Computed values

| formula | symmetry | method | result |
|---|---|---|---|
| Y$_4$SiS$_3$ | I4/mmm | r2SCAN+rVV10 | unit cell volume (16 atoms) 351.5 Å³ |
| Nb$_2$MoSi$_6$ | C222 | PET-OMat-S (machine-learned potential) | conventional cell volume 258.4 Å³; number of formula units Z 2 |
| Ta$_3$CN | P3m1 | DFT-r2SCAN | unit cell volume 62.85 Å³; number of atoms in the cell 5 |
| tetragonal silicon disulfide | I$\bar{4}$2d | PET-OMAD-S+D3(BJ) (machine-learned potential) | cell volume V (Z = 4) 242.6 Å³ |
| VSSe | Cm | r2SCAN+D3(BJ) | unit-cell volume (Z = 6) 338.8 Å³ |
| K$_3$AlP$_2$ | Ibam | DFT-r2SCAN | conventional cell volume 693.8 Å³; number of atoms in the cell 24 |
| Al | Im-3m | PET-OMat-S (machine-learned potential) | cell volume V (2 atoms) 34.23 Å³ |
| Sn$_2$Pt$_2$S$_7$Se | Cm | DFT-PBEsol | unit cell volume 546.0 Å³; number of atoms in the cell 24; volume per atom 22.75 Å³ |
| BP (boron phosphide) | Fm$\bar{3}$m | DFT (LDA) | unit-cell volume (Z = 4) 77.66 Å³ |
| BaAl$_2$O$_4$ (barium aluminate) | P2$_1$2$_1$2$_1$ | DFT-r2SCAN | unit-cell volume (28 atoms) 416.9 Å³; volume per atom 14.89 Å³ |
| Ga$_8$N$_3$As$_4$Sb | P3m1 | DFT-r2SCAN | unit cell volume (Z = 1) 303.6 Å³ |
| ordered CoTe$_{0.5}$S$_{0.5}$ | Pmmn | r2SCAN+rVV10 | unit cell volume 127.2 Å³; number of atoms in the cell 8; volume per atom 15.90 Å³ |
| LiAc$_2$NbO$_6$ | P2$_1$/c | DFT-r2SCAN | unit cell volume 268.6 Å³; number of atoms in the cell 20 |
| Hf$_3$V$_6$W$_4$As | P6$_3$/mmc | DFT-PBE | cell volume V 485.0 Å³; number of formula units Z 2 |
| stumpflite (PtSb) | - | DFT-PBE | unit-cell volume 85.60 Å³; number of atoms in the cell 4; volume per atom 21.40 Å³ |
| ordered HfTe$_{0.75}$Se$_{0.25}$ | I4mm | rVV10 | volume of the unit cell (16 atoms) 398.9 Å³ |
| YSc$_3$ | P6$_3$/mmc | DFT-r2SCAN | cell volume 215.6 Å³; number of atoms in the cell 8; volume per atom 26.94 Å³ |
| ordered Cd$_{0.5}$Hg$_{0.5}$S | P$\bar{4}$m2 | DFT-r2SCAN | unit cell volume (4 atoms) 103.2 Å³ |
| hexagonal diamond Sn | P63/mmc | LAK | unit cell volume 153.1 Å³; number of atoms in the cell 4 |
| Sc2Se3 | C2/c | DFT-PBEsol | cell volume V (Z = 4) 465.3 Å³ |
| CaTlInCl$_4$ | Cm | PET-OMAD-S (machine-learned potential) | volume of the unit cell 408.1 Å³; number of atoms in the cell 14 |
| PbSi2Ge3 | I-4m2 | PET-OMAD-S (machine-learned potential) | unit cell volume 291.1 Å³; number of formula units Z 2; volume per atom 24.26 Å³ |
| Ge$_3$Si | P$\bar{4}$m2 | DFT-PBEsol | unit cell volume 87.99 Å³; number of formula units Z 1 |
| TlHgMnCl$_5$ | C2/c | r2SCAN+U+rVV10 | volume of the unit cell 891.5 Å³; number of atoms in the cell 32; volume per atom 27.86 Å³ |
| NiFe | C2/m | EAM (force field) | conventional cell volume (Z = 4) 90.90 Å³ |
| SrHN | I4mm | SCAN | conventional cell volume (6 atoms) 85.82 Å³ |
| Cu16Ta9Nb6WO48 | C2 | DFT-r2SCAN | unit cell volume (160 atoms) 2205 Å³ |
| RhAg7 | Fm-3m | DFT-r2SCAN | conventional cell volume (32 atoms) 536.0 Å³; volume per atom 16.75 Å³ |
| KCu$_2$NbS$_4$ | Ama2 | DFT-r2SCAN | volume of the conventional unit cell (32 atoms) 755.2 Å³ |
| CsMn$_3$O$_6$ | Cm | r2SCAN+U | cell volume V (Z = 2) 313.6 Å³ |
| WP$_2$O$_7$ | Pa$\bar{3}$ | r2SCAN+U | unit cell volume 570.0 Å³; number of atoms in the cell 40 |
| Y$_5$HfN$_6$ | C2/m | PET-OMAD-S (machine-learned potential) | unit cell volume (24 atoms) 327.0 Å³ |